## Si3C2Sn (space group P3m1), at p = 12 GPa
r²SCAN results
relative volume variation: -7.707 %

## C5H8N4O4 (space group Cc), at 4 GPa
r2SCAN+D3(BJ) results
relative volume variation: -12.51 %

## Al3NP2 (space group P3m1), at p = 5 GPa
HSE results
relative volume variation: -4.203 %

## tetragonal CHN (space group I4mm), at 1 GPa
HSE06+D3 results
relative volume variation: -10.94 %

## ZnAu2Ga (space group P63/mmc), at p = 7.5 GPa
r²SCAN results
relative volume variation: -5.372 %

## Ga3AlB3N7 (space group R3m), at p = 12 GPa
r²SCAN results
relative volume variation: -4.491 %